crystal, space group, system, theory, result
Li4Sn3O8, R-3m, -, r2SCAN, effective hole mass parallel to the ab plane 9.8 m_e; c-axis hole effective mass 2.7 m_e
CsRbCd2P2, P-3m1, -, PBEsol, calculated E_gap 0.3 eV
BaLa2ZnS5, I4/mcm, "neutral sulfur vacancy (V_S), 4c site (0, 0, 0), under S-rich conditions", r2SCAN, energy of formation with atoms fixed at their unrelaxed positions 4.40 eV
Tl2SeBr6, I4/m, -, r²SCAN+rVV10, E(VB) − E(VB−1) 0.09 eV